Computed values

We ran r2SCAN+U on WTiCrO$_{6}$ (110) (#102) (top layer 3 O, then Cr$_{2}$Ti$_{2}$W$_{2}$O$_{6}$) and found that its surface energy γ is 1.1 J m⁻².
We ran r2SCAN on HfCdO$_{3}$ (0001) (#148) and found that its surface energy γ is 0.8 J m⁻².